First-principles data

| Crystal | Symmetry | Method | Remark | Result |
|---|---|---|---|---|
| RhSnSbO6 | P4_2nm, no. 102 | r2SCAN + spin-orbit coupling | The undoped crystal's own electrons and holes change the coefficient by 10 μV/K or more up to 10¹⁸ per cm³ at 900 K, and the second set's often at heavier doping and lower temperature too. Those values hang on the gap, and on giving electrons and holes the same relaxation time. r2SCAN usually makes a gap too narrow. HSE06 gives these bands a gap of 2.65 eV; The holes are so heavy that they may hop rather than move in bands, which the calculation assumes | intrinsic Seebeck coefficient at 900 K -722 uV/K |
| BiGeTe3 | P-31m, no. 162 | HSE06 + spin-orbit coupling | - | intrinsic Seebeck coefficient at 300 K -117 uV/K; intrinsic Seebeck coefficient at 600 K -91 uV/K; intrinsic Seebeck coefficient at 900 K -66 uV/K |